{"formula": "ZrSc2SrO6", "sg": "P4/mmm", "xc": "MACE-MPA-0 (machine-learned potential)", "conventional cell volume [Å³]": 130.3, "number of atoms in the cell": 10}